monoclinic PbMn2Br6 (C2/m) was studied in SevenNet-0+D3(BJ) (machine-learned potential), where its conventional cell volume equals 533.1 Å³ and its number of formula units Z equals 2.
Within DFT-HSE06, CdSe (R3m) is found to have a volume of the unit cell (hexagonal axes, Z = 12) of 696.0 Å³ and a volume per atom of 29.00 Å³.
Within DFT-r2SCAN, orthorhombic Zr3SiN (Cmcm) is found to have a volume of the conventional unit cell of 332.2 Å³, a number of atoms in the cell of 20 and a volume per atom of 16.61 Å³.
cubic CsFeO2 (Fd-3m) was studied in r²SCAN+U, where its volume of the unit cell equals 622.4 Å³ and its number of formula units Z equals 8.